First-principles data

Crystal  Space group  System  Functional  Result
Au3Ag13  Amm2, No. 38  -  DFT (r2SCAN)  Ag 4d projected DOS at the Fermi level (states/eV per Ag atom) 0.035; Au 5d projected DOS at the Fermi level (states/eV per Au atom) 0.063
Al3CuSe5  P1, No. 1  electron transport  r2SCAN with spin–orbit coupling  maximum power factor per unit relaxation time (PF/τ) for Seebeck magnitudes ≥ 100 μV/K at 300 K 6.4 ×10¹⁰ W/(m K² s)
MgNi4In8  I4/mmm  -  DFT (r2SCAN)  modulus of rigidity (G) 29.7 GPa; Young's modulus E 80.2 GPa; Poisson coefficient 0.35; density ρ 8.14 g/cc; inverse volume compressibility 89.6 GPa; universal elastic anisotropy (AU) 0.28
C14H20Br3IN2  C2/c  neutral C vacancy, site 8f at 0.19 0.31 0.07, C-rich  r2SCAN+rVV10  total moment difference (final − initial) 0.0 μ_B